Computed values

With r²SCAN+U+rVV10, we obtain for monoclinic K<sub>2</sub>CuVCl<sub>6</sub> (C2) an effective valence band density of states (300 K) of 3.9e+20 cm^-3, a splitting between the top valence band and the next same-spin band of 0.19 eV and a splitting between the highest spin-up and highest spin-down valence states of 0.18 eV.
With r²SCAN with HSE06 band edges, we obtain for Cu/Cd<sub>2</sub>SeTe(001) (remark: this method failed a lab check: a barrier's change between two contacts on one III–V crystal; this method failed a lab check: a barrier's change between two nitrides or other such compounds on Si or Ge) a hole Schottky barrier of 1.06 eV.
Calculations on orthorhombic YAu<sub>4</sub>Ge<sub>2</sub> (Cmmm) with r²SCAN yield a 450 nm reflectance of 54 %, a 550 nm reflectance of 53 %, a 633 nm reflectance of 58 % and a 650 nm reflectance of 58 %.
With r²SCAN, we obtain for CaYNi4Sn2 (P-6m2) a tin 5p occupation number per atom of 3.3 and a tin 5p band centre (filled states only, Fermi level at zero) of -3.22 eV.
With HSE, we obtain for tetragonal MgCd<sub>2</sub>ZnTe<sub>4</sub> (I-4) a calculated lowest direct bandgap of 2.08 eV.
Calculations on As<sub>C</sub>-Be<sub>C</sub> in cubic diamond (carbon) with HSE (remark: shallow levels aren't counted) yield an upper limit of the stable charge-state range of 1 e and a most negative thermodynamically stable charge state of -1 e.
Calculations on a Mg<sub>0.0625</sub>Zn<sub>0.9375</sub>Se/Al<sub>0.875</sub>In<sub>0.125</sub>P heterostructure, coherently strained to (110)-oriented GaAs with HSE06+SOC (remark: this method failed a lab check: barrier for electrons) yield an E<sub>c</sub>(Al0.875In0.125P) - E<sub>c</sub>(Mg0.0625Zn0.9375Se) of -0.0354 eV.
Calculations on UNiP2 (P4/nmm) with GGA-PBEsol yield an electronic DOS in a window of about ±0.4 eV centered on the Fermi energy of 1.380 states/eV per atom, a spin polarization near the Fermi level of 47.91 % and a maximum spin magnetic moment on a single atom of 1.070 μ_B.
Calculations on orthorhombic Sr<sub>2</sub>ZnAsP (Cmc2<sub>1</sub>) with r²SCAN+SOC yield a spin-orbit split-off energy of 0.13 eV, a spin-splitting energy ΔE (VB) of 0.00 meV, a spin-splitting parameter α of the valence band of 0.07 eV Å and a spin-orbit-induced spin splitting in the conduction band of 0.00 meV.
With HSE, we obtain for tetragonal Hf<sub>2</sub>FePtSb<sub>2</sub> (I-42d) (biaxial ε<sub>∥</sub> = +1.2%, (001) plane) a calculated E<sub>g</sub>^dir of 1.634 eV, a hole effective mass m<sub>h</sub>* harmonically averaged over directions of 0.358 m₀, an E<sub>strain</sub> of 5.176 meV atom⁻¹ and a ⟨σ<sub>∥</sub>⟩ (tension positive) of 3.461 GPa.
Calculations on monoclinic Cs<sub>2</sub>KInBr<sub>6</sub> (P2<sub>1</sub>/c) with r²SCAN+rVV10 yield a ∂E<sub>g</sub>/∂p of 136 meV/GPa, a calculated derivative of the band gap with respect to ln V of -2.43 eV, a calculated slope of the minimum direct gap vs. ln(V/V<sub>0</sub>) of -2.47 eV and a bulk modulus of elasticity of 17.9 GPa.
With r²SCAN, we obtain for monoclinic Sr<sub>6</sub>CuAg<sub>2</sub> (C2/m) an electronic density of states at the Fermi level N(E<sub>F</sub>) of 0.68 per eV per atom.
With HSE, we obtain for Ca3MgC6 (Pm) a calculated E<sub>g</sub> of 1.82 eV.
Calculations on orthorhombic InNbF<sub>5</sub> (Imma) with r²SCAN shifted to the HSE06 gap yield a n(0) of 1.63, an ε<sub>∞</sub> of 2.67, an index of refraction at 589 nm of 1.67, an optical anisotropy Δn in the long-wavelength limit of 0.040, a 589 nm birefringence of 0.048 and a direct absorption onset at α = 1 μm⁻¹ of 3.70 eV.
With r²SCAN+U, we obtain for monoclinic Na<sub>4</sub>FePtO<sub>6</sub> (C2) (calculated at 600 K) a force from third-order IFCs as % of that from second-order IFCs at classical thermal displacements of 25, a percent 4-phonon contribution to τ⁻¹ of heat-carrying phonons of 12 and a wave-like tunneling share of κ<sub>L</sub> in percent of 18.
With r²SCAN+rVV10, we obtain for Ba6PoSe5 (C2/m) a distance between the nearest barium and selenium atoms of 3.23 angstrom and a distance between the nearest barium and polonium atoms of 3.46 angstrom.